First-principles data

According to r²SCAN+U, Bi2MnF12 (P1) has an elastic modulus c11 of 86.6 GPa, an elastic modulus c12 of 13.1 GPa, an elastic modulus c13 of 37.4 GPa, an elastic modulus c22 of 28.0 GPa, an elastic modulus c23 of 18.9 GPa and an elastic modulus c33 of 75.1 GPa.

At the HSE06 level, V2O3 (C2/c) shows a calculated VBM–CBM gap of 2.12 eV. When V2O3 (C2/c) is measured, the optical gap is 0.66 eV (monoclinic, low-temperature insulating phase).

According to r2SCAN, PtB (001) (I4/mmm) (B termination above 2 Pt) has a work function of 4.90 eV.

At the r²SCAN+rVV10 level, KLiCdS2 (C2/m) shows an effective mass of holes at 5° to the a-axis of 0.69 m0, a b-axis hole mass mh,b of 1.7 m0 and an effective mass of holes at 5° to the ab-plane normal of 5.3 m0.

At the r2SCAN level, Mn2CoSn3 (110) (Cmmm) (Sn termination above MnCo and, on the other side, MnSn termination above Sn) shows an avg. surface energy γs of 0.92 J/m2 and a mean tensile surface stress averaged over in-plane directions of 1.0 N/m.

At the CAM-B3LYP level, MnBeZn2O4 (I-42m) (-2.4% strain along [110], no Poisson relaxation) shows a largest on-site spin moment of 4.228 Bohr magnetons, a strain energy per atom of 5.161 meV/atom and a stress along the uniaxial loading direction (positive for tension) of -6.517 GPa.

At the r²SCAN+rVV10 level, Ca2Bi10O17 (P1) shows an elastic modulus c45 of 0.0 GPa, an elastic modulus c46 of 0.8 GPa and an elastic modulus c56 of 2.1 GPa.

According to r2SCAN, AgPdPt2O6 (Cmmm) has an enthalpy of formation of -0.58 eV/atom.

According to HSE06, CuZn2AlS4 (I-42m) has a calculated VBM–CBM gap of 3.02 eV.

At the G0W0 from r²SCAN level, calcite-type GaBO3 (at the r2SCAN geometry) shows a calculated minimum vertical gap between the valence and conduction bands of 7.31 eV.

At the HSE06 level, CaZnOS (11-20) (P63mc) (film 7.5 angstroms in thickness) shows a surface formation energy of 0.74 J/m2.

At the r2SCAN level, Ag2SiO3 (P212121) shows a mh* (∥ a) of 1.6 m0, a c-axis hole mass mh,c of 3.6 m0 and a b-axis hole mass mh,b of 4.1 m0.

At the r²SCAN+rVV10 level, orthorhombic CsAgCl2 shows a hydrostatic pressure coefficient of the energy gap of 24.9 meV/GPa, a calculated band gap volume deformation potential of -0.63 eV, a calculated volume deformation potential of the minimum direct band gap of -1.92 eV and a bulk modulus −V(∂P/∂V) of 25.5 GPa.

At the r2SCAN level, BaPd2SnSb (11-2) (P21/m) shows a work function of 3.71 eV.

At the HSE06 level, an interstitial H atom in RbYO2 (R-3m) shows a (-1/+1) thermodynamic transition level above the valence band edge of 3.72 eV and a (-1/+1) thermodynamic transition level below the conduction band edge of 1.44 eV.

According to r2SCAN, KPtUS3 (Cmcm) has a plasma energy of 1.70 eV, a √⟨v_F²⟩ of 2.47 ×10⁵ m/s, a product of electrical resistivity ρ and carrier mean free path λ of 43.9 ×10⁻¹⁶ Ω m², an ωp,min of 0.06 eV, a ħω_p (max) of 2.57 eV and a ρλ product along the best axis of 19.3 ×10⁻¹⁶ Ω m².